Computed values

DFT-r2SCAN predicts that orthorhombic Ni<sub>2</sub>ZrSi (space group Cmcm) has an energy above hull of 67 meV/atom, a cohesive energy of 5.65 eV/atom, a states at Fermi level of 0.61 per eV per atom, an unenhanced Sommerfeld coefficient of 5.80 mJ/(mol K²) and a density of 7.20 g/cm³.
PET-MAD, harmonic, on a structure that the potential relaxed and DFT didn't gives trigonal LaAg<sub>3</sub>Sb<sub>2</sub> (space group P-3m1) a ratio of the lowest phonon gap's upper edge to its lower (1 if there is no gap) by a learned potential of 1.06, a zero-point energy by a learned potential of 16.0 meV per atom and a vibrational entropy at 298 K by a learned potential of 304.8 J/(mol K).